Simulation summary

Al5As4Sb (I-4) was studied in GGA-PBEsol, where its volume equals 24 Å³ per atom.
Within r2SCAN+rVV10, CsAgO (I4/mmm) is found to have an elastic stiffness constant C11 of 43.0 GPa, an elastic stiffness constant C12 of 18.7 GPa, an elastic stiffness constant C13 of 15.4 GPa, an elastic stiffness constant C33 of 55.2 GPa, an elastic stiffness constant C44 of 5.6 GPa and an elastic stiffness constant C66 of 12.8 GPa.
Co(H3PO4)2(H2PO4)2 (P-1) was studied in HSE, where its maximum magnitude of the atomic-sphere moment μ(Co) equals 2.66 μ_B.
Within HSE, holes in rock-salt terbium nitride is found to have a Seebeck coefficient at 300 K and a carrier concentration of 1e+18 cm⁻³ of 506 μV/K, a Seebeck coefficient at 300 K and a carrier concentration of 1e+19 cm⁻³ of 310 μV/K, a Seebeck coefficient at 300 K and a carrier concentration of 1e+20 cm⁻³ of 134 μV/K and a Seebeck coefficient at 300 K and a carrier concentration of 1e+21 cm⁻³ of 40 μV/K.
Cs2LiVI6 (P-3m1) was studied in r²SCAN, where its volume equals 40 Å³ per atom.
a L12 HfRh3(110) slab (outermost layer half a layer of Rh, subsurface HfRh) was studied in r²SCAN, where its work function φ equals 4.3 eV.
Within HSE, CsCuMnSe3 (P21/m) is found to have a calculated band-gap energy of 0.0 eV.
Within GGA-PBEsol, MoNi2Ru (P4/mmm) is found to have an electronic density of states near the Fermi level (within about 0.2 eV) of 1.575 states/eV per atom, a mean magnitude of the group velocity on the Fermi surface of 2.567 10⁵ m/s, a polycrystalline shear modulus in the Voigt-Reuss-Hill approximation of 114.8 GPa, an E_VRH of 301.9 GPa, an elastic stiffness constant C11 of 437.1 GPa and an elastic stiffness constant C12 of 186.3 GPa.